crystal	space group	method	result
orthorhombic Al5 Ga1 Zr2	Pbam	DFT-r2SCAN	zirconium electric field gradient (Vzz) -0.16 ×10²¹ V/m²; Zr quadrupolar asymmetry parameter ηQ 0.56; modulus of the zirconium nuclear quadrupole coupling e²Qq/h 0.693 MHz; highest NQR transition frequency for Zr 0.197 MHz; gallium electric field gradient (Vzz) 6.37 ×10²¹ V/m²; Ga quadrupolar asymmetry parameter ηQ 0.02
monoclinic C2 Co1 Pr1	Cc	DFT-r2SCAN	cobalt electric field gradient (Vzz) -4.50 ×10²¹ V/m²; Co quadrupolar asymmetry parameter ηQ 0.39; modulus of the cobalt nuclear quadrupole coupling e²Qq/h 45.7 MHz; highest NQR transition frequency for Co 9.63 MHz
orthorhombic Ag1 Cr1 S4 Sn1	Imma	DFT-r2SCAN	silver electric field gradient (Vzz) -3.26 ×10²¹ V/m²; Ag quadrupolar asymmetry parameter ηQ 0.89; chromium electric field gradient (Vzz) -0.75 ×10²¹ V/m²; Cr quadrupolar asymmetry parameter ηQ 0.01; modulus of the chromium nuclear quadrupole coupling e²Qq/h 2.72 MHz; highest NQR transition frequency for Cr 1.36 MHz
orthorhombic Cu2 Mn1 Pd1	Pmmn	DFT-r2SCAN	manganese electric field gradient (Vzz) 0.54 ×10²¹ V/m²; Mn quadrupolar asymmetry parameter ηQ 0.17; modulus of the manganese nuclear quadrupole coupling e²Qq/h 4.29 MHz; highest NQR transition frequency for Mn 1.28 MHz; palladium electric field gradient (Vzz) 3.68 ×10²¹ V/m²; Pd quadrupolar asymmetry parameter ηQ 0.47
tetragonal Al1 Ga8	I4/mmm	DFT-r2SCAN	aluminum electric field gradient (Vzz) -1.23 ×10²¹ V/m²; Al quadrupolar asymmetry parameter ηQ 0.00; modulus of the aluminum nuclear quadrupole coupling e²Qq/h 4.37 MHz; highest NQR transition frequency for Al 1.31 MHz
trigonal Cl8 Cu1 Mn2 Rb1	P3̄	r²SCAN+U+rVV10	rubidium electric field gradient (Vzz) 0.72 ×10²¹ V/m²; Rb quadrupolar asymmetry parameter ηQ 0.00; modulus of the rubidium nuclear quadrupole coupling e²Qq/h 2.34 MHz; highest NQR transition frequency for Rb 1.17 MHz; copper electric field gradient (Vzz) -0.44 ×10²¹ V/m²; Cu quadrupolar asymmetry parameter ηQ 0.00
orthorhombic Ba1 F11 Ti2	Ima2	DFT-r2SCAN	barium electric field gradient (Vzz) 2.34 ×10²¹ V/m²; Ba quadrupolar asymmetry parameter ηQ 0.31; modulus of the barium nuclear quadrupole coupling e²Qq/h 13.4 MHz; highest NQR transition frequency for Ba 6.79 MHz
tetragonal Ag2 Nd1 Si2	I4/mmm	DFT-r2SCAN	silver electric field gradient (Vzz) -3.78 ×10²¹ V/m²; Ag quadrupolar asymmetry parameter ηQ 0.00; silicon electric field gradient (Vzz) 0.84 ×10²¹ V/m²; Si quadrupolar asymmetry parameter ηQ 0.00
orthorhombic Ga5 Mg1 Ru6	Immm	DFT-r2SCAN	magnesium electric field gradient (Vzz) 0.25 ×10²¹ V/m²; Mg quadrupolar asymmetry parameter ηQ 0.84; modulus of the magnesium nuclear quadrupole coupling e²Qq/h 1.21 MHz; highest NQR transition frequency for Mg 0.329 MHz
tetragonal Ni5 Sb1 Si1	P4/mmm	DFT-r2SCAN	silicon electric field gradient (Vzz) 0.88 ×10²¹ V/m²; Si quadrupolar asymmetry parameter ηQ 0.00; antimony electric field gradient (Vzz) -0.05 ×10²¹ V/m²; Sb quadrupolar asymmetry parameter ηQ 0.00; modulus of the antimony nuclear quadrupole coupling e²Qq/h 0.636 MHz; highest NQR transition frequency for Sb 0.191 MHz
Cs2ScU3O12	R-3m	DFT-r2SCAN	cesium electric field gradient (Vzz) 0.83 ×10²¹ V/m²; Cs quadrupolar asymmetry parameter ηQ 0.00; modulus of the cesium nuclear quadrupole coupling e²Qq/h 0.069 MHz; highest NQR transition frequency for Cs 0.015 MHz; scandium electric field gradient (Vzz) 1.01 ×10²¹ V/m²; Sc quadrupolar asymmetry parameter ηQ 0.00
CrMn3N	Pmn21	DFT-r2SCAN	chromium electric field gradient (Vzz) -4.73 ×10²¹ V/m²; Cr quadrupolar asymmetry parameter ηQ 0.01; modulus of the chromium nuclear quadrupole coupling e²Qq/h 17.2 MHz; highest NQR transition frequency for Cr 8.58 MHz; nitrogen electric field gradient (Vzz) -1.66 ×10²¹ V/m²; N quadrupolar asymmetry parameter ηQ 0.02
cubic Be4 Mn1 Ru1	F4̄3m	DFT-r2SCAN	manganese electric field gradient (Vzz) 0.00 ×10²¹ V/m²; ruthenium electric field gradient (Vzz) 0.00 ×10²¹ V/m²; beryllium electric field gradient (Vzz) -0.06 ×10²¹ V/m²; Be quadrupolar asymmetry parameter ηQ 0.00; modulus of the beryllium nuclear quadrupole coupling e²Qq/h 0.072 MHz; highest NQR transition frequency for Be 0.036 MHz
Cu3In3SiSe8	P-4	r²SCAN+rVV10	silicon electric field gradient (Vzz) 0.55 ×10²¹ V/m²; Si quadrupolar asymmetry parameter ηQ 0.00
cubic Al1 Mg6 S8	Fm3̄m	DFT-r2SCAN	magnesium electric field gradient (Vzz) -0.17 ×10²¹ V/m²; Mg quadrupolar asymmetry parameter ηQ 0.64; modulus of the magnesium nuclear quadrupole coupling e²Qq/h 0.809 MHz; highest NQR transition frequency for Mg 0.227 MHz; aluminum electric field gradient (Vzz) 0.00 ×10²¹ V/m²
monoclinic Br6 Pa1 Sn1	C2/m	r²SCAN+rVV10	tin electric field gradient (Vzz) 4.61 ×10²¹ V/m²; Sn quadrupolar asymmetry parameter ηQ 0.48
tetragonal Cu2 Ni1 Zn1	I4̄m2	DFT-r2SCAN	nickel electric field gradient (Vzz) 1.17 ×10²¹ V/m²; Ni quadrupolar asymmetry parameter ηQ 0.00; modulus of the nickel nuclear quadrupole coupling e²Qq/h 4.58 MHz; highest NQR transition frequency for Ni 2.29 MHz; zinc electric field gradient (Vzz) -1.12 ×10²¹ V/m²; Zn quadrupolar asymmetry parameter ηQ 0.00
Ba3GeP4	Pnma	r²SCAN+rVV10	germanium electric field gradient (Vzz) -8.79 ×10²¹ V/m²; Ge quadrupolar asymmetry parameter ηQ 0.97; modulus of the germanium nuclear quadrupole coupling e²Qq/h 41.7 MHz; highest NQR transition frequency for Ge 6.38 MHz
orthorhombic Mn2 Sn1 Ti2	Cmmm	DFT-r2SCAN	titanium electric field gradient (Vzz) -3.36 ×10²¹ V/m²; Ti quadrupolar asymmetry parameter ηQ 0.41; modulus of the titanium nuclear quadrupole coupling e²Qq/h 20.1 MHz; highest NQR transition frequency for Ti 4.23 MHz; manganese electric field gradient (Vzz) 3.46 ×10²¹ V/m²; Mn quadrupolar asymmetry parameter ηQ 0.23
monoclinic As2 Cs1 H2 O8 Sc1	P2₁/c	DFT-r2SCAN	cesium electric field gradient (Vzz) 6.20 ×10²¹ V/m²; Cs quadrupolar asymmetry parameter ηQ 0.63; modulus of the cesium nuclear quadrupole coupling e²Qq/h 0.514 MHz; highest NQR transition frequency for Cs 0.105 MHz; scandium electric field gradient (Vzz) 1.32 ×10²¹ V/m²; Sc quadrupolar asymmetry parameter ηQ 0.96
trigonal Au3 O2 Rb9	P3̄m1	DFT-r2SCAN	oxygen electric field gradient (Vzz) 0.20 ×10²¹ V/m²; O quadrupolar asymmetry parameter ηQ 0.00; modulus of the oxygen nuclear quadrupole coupling e²Qq/h 0.123 MHz; highest NQR transition frequency for O 0.037 MHz
monoclinic C₁₂H₆Br₂Cu₂FeN₈	C2/c	r²SCAN+rVV10	bromine electric field gradient (Vzz) 78.8 ×10²¹ V/m²; Br quadrupolar asymmetry parameter ηQ 0.14; modulus of the bromine nuclear quadrupole coupling e²Qq/h 588 MHz; highest NQR transition frequency for Br 295 MHz
GaSn2Ge	I-42d	DFT-r2SCAN	germanium electric field gradient (Vzz) 0.43 ×10²¹ V/m²; Ge quadrupolar asymmetry parameter ηQ 0.00; modulus of the germanium nuclear quadrupole coupling e²Qq/h 2.03 MHz; highest NQR transition frequency for Ge 0.338 MHz
CaTi2O4	I41/a	r²SCAN+U	calcium electric field gradient (Vzz) -0.54 ×10²¹ V/m²; Ca quadrupolar asymmetry parameter ηQ 0.04; modulus of the calcium nuclear quadrupole coupling e²Qq/h 0.532 MHz; highest NQR transition frequency for Ca 0.114 MHz; titanium electric field gradient (Vzz) 3.04 ×10²¹ V/m²; Ti quadrupolar asymmetry parameter ηQ 0.43
tetragonal Fe1 Mn2 Ni1	I4̄m2	DFT-r2SCAN	iron electric field gradient (Vzz) 7.95 ×10²¹ V/m²; Fe quadrupolar asymmetry parameter ηQ 0.00; nickel electric field gradient (Vzz) -2.73 ×10²¹ V/m²; Ni quadrupolar asymmetry parameter ηQ 0.00; modulus of the nickel nuclear quadrupole coupling e²Qq/h 10.7 MHz; highest NQR transition frequency for Ni 5.35 MHz
orthorhombic Al1 Cu1 Ga1 Ir1	Cmme	DFT-r2SCAN	copper electric field gradient (Vzz) 2.24 ×10²¹ V/m²; Cu quadrupolar asymmetry parameter ηQ 0.96; modulus of the copper nuclear quadrupole coupling e²Qq/h 11.9 MHz; highest NQR transition frequency for Cu 6.79 MHz; gallium electric field gradient (Vzz) -7.55 ×10²¹ V/m²; Ga quadrupolar asymmetry parameter ηQ 0.35
monoclinic Cl5 Li1 Na1 Pu1	C2/c	r²SCAN+U	sodium electric field gradient (Vzz) 0.94 ×10²¹ V/m²; Na quadrupolar asymmetry parameter ηQ 0.77; modulus of the sodium nuclear quadrupole coupling e²Qq/h 2.37 MHz; highest NQR transition frequency for Na 1.30 MHz; lithium electric field gradient (Vzz) -0.025 ×10²¹ V/m²; Li quadrupolar asymmetry parameter ηQ 0.99
monoclinic As2 O6 Th1 Tl2	C2/m	r²SCAN+rVV10	thallium electric field gradient (Vzz) -3.51 ×10²¹ V/m²; Tl quadrupolar asymmetry parameter ηQ 0.23; thorium electric field gradient (Vzz) 24.9 ×10²¹ V/m²; Th quadrupolar asymmetry parameter ηQ 0.02; modulus of the thorium nuclear quadrupole coupling e²Qq/h 1875 MHz; highest NQR transition frequency for Th 562 MHz
monoclinic Co1 F5 Mg1	P2₁/c	r²SCAN+U	magnesium electric field gradient (Vzz) 1.61 ×10²¹ V/m²; Mg quadrupolar asymmetry parameter ηQ 0.77; modulus of the magnesium nuclear quadrupole coupling e²Qq/h 7.76 MHz; highest NQR transition frequency for Mg 2.13 MHz; cobalt electric field gradient (Vzz) 20.5 ×10²¹ V/m²; Co quadrupolar asymmetry parameter ηQ 0.60
monoclinic In1 K9 Se7	P2₁/c	r²SCAN+rVV10	indium electric field gradient (Vzz) 2.63 ×10²¹ V/m²; In quadrupolar asymmetry parameter ηQ 0.32; modulus of the indium nuclear quadrupole coupling e²Qq/h 49.0 MHz; highest NQR transition frequency for In 8.10 MHz
Ba2CrThTe7	Pnma	r²SCAN+rVV10	chromium electric field gradient (Vzz) 1.47 ×10²¹ V/m²; Cr quadrupolar asymmetry parameter ηQ 0.67; modulus of the chromium nuclear quadrupole coupling e²Qq/h 5.32 MHz; highest NQR transition frequency for Cr 2.85 MHz; thorium electric field gradient (Vzz) -13.0 ×10²¹ V/m²; Th quadrupolar asymmetry parameter ηQ 0.97
trigonal V2 W1	P3̄m1	DFT-r2SCAN	vanadium electric field gradient (Vzz) 0.48 ×10²¹ V/m²; V quadrupolar asymmetry parameter ηQ 0.00; modulus of the vanadium nuclear quadrupole coupling e²Qq/h 0.599 MHz; highest NQR transition frequency for V 0.128 MHz; tungsten electric field gradient (Vzz) -8.94 ×10²¹ V/m²; W quadrupolar asymmetry parameter ηQ 0.00